Calculations on tetragonal KNaLi₂O₂ (space group P4/nmm) with r2SCAN meta-GGA yield a unit cell volume of 139.2 Å³ and a number of formula units Z of 2.
With DFT (PBEsol), we obtain for tetragonal IrRu (space group I4₁/amd) a unit cell volume of 109.4 Å³ and a number of formula units Z of 4.
With r2SCAN meta-GGA, we obtain for tetragonal Li₃Mn₂Fe₃O₈ (space group P-42m) a unit cell volume of 293.8 Å³, a number of atoms in the cell of 32 and a volume per atom of 9.180 Å³.
With r²SCAN+rVV10, we obtain for HZO (HfZrO₄) (space group Pmmn) a unit cell volume (12 atoms) of 133.1 Å³.
Calculations on gold (Au) with r²SCAN+rVV10 yield a unit cell volume (4 atoms) of 68.92 Å³ and a volume per atom of 17.23 Å³.
Calculations on rhombohedral HgBiAs (space group R3m) with WC yield a unit cell volume (hexagonal axes, 9 atoms) of 229.8 Å³ and a volume per atom of 25.54 Å³.
With r2SCAN meta-GGA, we obtain for tetragonal Ni₂CuZn₅ (space group I4/mmm) a unit cell volume of 196.5 Å³, a number of formula units Z of 2 and a volume per atom of 12.28 Å³.
With r2SCAN meta-GGA, we obtain for Hf3Ti4Fe16Sb (space group P-43m) a unit cell volume of 332.9 Å³ and a number of formula units Z of 1.